At the r²SCAN level, BaPuO4(OH)·H2O (space group P-1, no. 2) shows a V/N of 13 A^3/atom.